compound	space group	method	remark	net moment [μB/formula unit]
ZrVSe3Te	P3m1	rVV10	another spin order may be lower	1.10